According to r²SCAN+D3(BJ), triclinic C₉H₅N [P1̄] (ε_biax = +1.5% in the (001) plane) has a CBM effective mass of 2.03 m0.